First-principles data

1. Sc4SbTe2Se in P2/m, No. 10: r2SCAN meta-GGA DOS at the Fermi level 0.56 per eV per atom